crystal; symmetry; theory; volume [Å³/atom]
Ga2Ir2LaRh; Cmmm, orthorhombic; DFT (r2SCAN); 18
As2Ba2LiNa; Ibam, orthorhombic; DFT (r2SCAN); 28